Computed values

| compound | symmetry | theory | result |
|---|---|---|---|
| ZrIr2 | Fd-3m | DFT (r2SCAN) | conventional cell volume 402.7 Å³; number of atoms in the cell 24; volume per atom 16.78 Å³ |
| zircon-type YVO4 | - | RPBE | conventional cell volume 336.0 Å³; number of formula units Z 4 |
| LaRhSi3 | I4mm | DFT (r2SCAN) | conventional cell volume 180.1 Å³; number of atoms in the cell 10 |
| Mg3Te2Se | Imm2 | r²SCAN+rVV10 | conventional cell volume (Z = 2) 368.9 Å³ |
| CaSnP2O8 | C2/m | r²SCAN+D3(BJ)-ATM | conventional cell volume (24 atoms) 299.0 Å³ |
| Li2Al2SeTe3 | C2 | AM05 | conventional cell volume (16 atoms) 453.0 Å³; volume per atom 28.31 Å³ |
| Pb4BiSbBr2 | Imma | SevenNet-l3i5 (machine-learned potential) | conventional cell volume (Z = 4) 1118 Å³ |
| W2TaSi6 | Fmmm | DFT-PBE | conventional cell volume (Z = 4) 506.0 Å³; volume per atom 14.05 Å³ |
| Nb4Rh4SbAs3 | P-43m | SOGGA | conventional cell volume (12 atoms) 211.7 Å³ |
| SrMgPtGe2 | I-4m2 | SOGGA11 | conventional cell volume 214.5 Å³; number of formula units Z 2 |
| Cr4VSe8 | P-3m1 | SevenNet-l3i5 (machine-learned potential) | conventional cell volume (Z = 1) 268.0 Å³ |
| Ge3SnSe2Te2 | P4mm | PET-OMat-S (machine-learned potential) | conventional cell volume (8 atoms) 216.6 Å³ |
| In3GaSb4 | R-3m | DFT (r2SCAN) | conventional cell volume (hexagonal axes, 24 atoms) 649.6 Å³ |
| WSSe | P-6m2 | PET-MAD-S 1.6+D3(BJ) (machine-learned potential) | conventional cell volume 115.6 Å³; number of atoms in the cell 6; volume per atom 19.26 Å³ |
| Pb4SSe2Te | R3m | DFT-PBEsol | conventional cell volume (hexagonal axes) 692.4 Å³; number of formula units Z 3 |
| PaOAt2 | R3m | r²SCAN+rVV10 | conventional cell volume (hexagonal axes) 341.5 Å³; number of formula units Z 3 |